DFT results

Y3Sc2Al2N7 (yttrium scandium aluminum nitride) (I4/mmm) was studied in PET-OMat-S+D3(BJ) (machine-learned potential), where its atomic volume equals 12.1 Å³ per atom.
KNpF4 (potassium neptunium fluoride) (Cmmm) was studied in r2SCAN+U, where its atomic volume equals 16.9 Å³ per atom.
Within r2SCAN+rVV10, Cs3Ag2CdCl9 (cesium silver cadmium chloride) (P-3m1) is found to have an atomic volume of 27.2 Å³ per atom.
the In-Al compound In8Al (I4/mmm) was studied in mBEEF, where its atomic volume equals 24.9 Å³ per atom.